Calculated properties

Calculations on rubidium monogermanide (RbGe) (I4$_1$/acd) with r²SCAN yield a cell volume V (64 atoms) of 2227 Å³.
Calculations on Rb3NaRu2O8 (P-3m1) with r²SCAN yield a cell volume V of 251.0 Å³ and a number of atoms in the cell of 14.
Calculations on bcc elemental chromium with GGA-PBE (remark: doubtful) yield a cell volume V (2 atoms) of 23.10 Å³.
Calculations on Ti$_3$LiAl$_2$ (Cmmm) with r2SCAN+SOC yield a cell volume V (Z = 2) of 193.0 Å³.
Calculations on ZrGaMg$_2$ (I4/mmm) with GGA-PBEsol yield a cell volume V (8 atoms) of 160.1 Å³.
With GGA-PBE, we obtain for LaYF6 (P2/m) (remark: doubtful) a cell volume V (Z = 1) of 132.3 Å³.
With HSE06+D3, we obtain for N (Immm) (remark: doubtful: two programs disagree under rev-vdW-DF2) a cell volume V (4 atoms) of 85.12 Å³.
Calculations on CsTaCl$_3$ (P6$_3$/mmc) with GGA-PBEsol yield a cell volume V of 263.8 Å³, a number of atoms in the cell of 10 and a volume per atom of 26.38 Å³.
With r2SCAN+U, we obtain for Ba$_2$MnPuO$_6$ (Fm$\bar{3}$m) a cell volume V of 586.8 Å³, a number of atoms in the cell of 40 and a volume per atom of 14.67 Å³.
With r²SCAN, we obtain for niobium monohydride (NbH) (Fm$\bar{3}$m) a cell volume V (8 atoms) of 80.16 Å³.
Calculations on BaNi3Sb3 (Pm-3) with r²SCAN yield a cell volume V (Z = 2) of 332.5 Å³.
Calculations on LaHfNO$_2$ (Pmma) with MACE-MPA-0+D3(BJ) (machine-learned potential) yield a cell volume V (10 atoms) of 138.7 Å³.
Calculations on InAl$_2$BSb$_4$ (P3m1) with PET-OMAD-S (machine-learned potential) yield a cell volume V of 219.2 Å³ and a number of formula units Z of 1.
With r²SCAN, we obtain for SrLuMn$_4$P$_4$ (P4/mmm) a cell volume V of 172.1 Å³ and a number of atoms in the cell of 10.
With HSE, we obtain for La3MnSb (P4mm) a cell volume V of 143.2 Å³, a number of atoms in the cell of 5 and a volume per atom of 28.63 Å³.
With MACE-MPA-0+D3(BJ) (machine-learned potential), we obtain for GaB$_3$N$_2$P$_2$ (Pmm2) a cell volume V (Z = 1) of 109.0 Å³.